Simulation summary

## Zn₃BeS₄ (P4̄3m, #215)
r²SCAN results
max. thickness-shear k²: 0.1 %
maximum effective transverse piezoelectric coefficient e31,f: 0.06 C/m²
maximum piezoelectric energy-harvesting figure of merit (FOM): 0.04 GPa

## Mg2Pt3O8 (C2/m), Al on Mg's site, in equilibrium with the phases into which the crystal would decompose
r2SCAN with HSE06 band edges results
defect formation energy with EF halfway between the VBM and CBM: 1.96 eV